MoNi2 [I4/mmm, no. 139], (001) surface plane, film 10.7 angstroms in thickness by DFT (PBEsol) → surface energy 2.48 J/m2
amorphous Sc50Ta50 oxide by r2SCAN+rVV10 (remark: a learned potential made the glass) → Cahill-Pohl minimum thermal conductivity at 300 K 0.98 W/(m K), Cahill-Pohl minimum thermal conductivity at high temperature 1.1 W/(m K), longitudinal speed of sound 5.15 km/s, transverse speed of sound 2.69 km/s
As3Cd4Cs [P4/mmm, no. 123] by r2SCAN+rVV10 → nearest neighbours (Cd–As) 2.70 Å, nearest neighbours (Cs–As) 3.83 Å
Au3Ga2Pd2 [C2/m, no. 12] by r2SCAN meta-GGA → colour CIELAB (L*) 78, colour CIELAB (a*) 4, colour CIELAB (b*) 5, colour CIELAB (C*) 7
pyrite-type CdSe2 [Pa-3, no. 205], temperature: 600, bands: hse06, doping: 19 by Boltzmann transport at a constant relaxation time (r2SCAN's bands fitted to HSE06's, with spin-orbit coupling) → Seebeck coefficient with 10¹⁹ holes per cm³ at 600 K from the bands alone 419 μV/K, conductivity mass with 10¹⁹ holes per cm³ at 600 K 0.49 mₑ, complexity factor with 10¹⁹ holes per cm³ at 600 K 4.3, peak power factor with holes at 600 K for 10 fs 35.0 μW/(cm K²), peak power factor with holes at 600 K for 10 fs along the best axis 35.0 μW/(cm K²), ratio of the best axis's peak power factor with holes at 600 K to the worst axis's at that doping 1.0
Mg4NiRh [I422, no. 97] by r2SCAN meta-GGA → interband ε2 (3 eV) 13, interband ε2 (5 eV) 3.7
Cd3MgTe4 [P-43m, no. 215], Cd interstitial, optimal growth conditions for forming the defect by r2SCAN+rVV10 with HSE06 band edges (remark: further charges may be stable) → formation energy with Fermi level at valence band top (charge +1) 0.69 eV, formation energy with Fermi level at valence band top (charge 0) 2.35 eV
Rh2Te2IBr [Cm] by r2SCAN+rVV10 shifted to the HSE06 gap → refractive index at 589 nm (nearly perpendicular to the bc plane) 3.77, refractive index at 589 nm (at 9° from c) 4.65, refractive index at 589 nm (along b) 4.94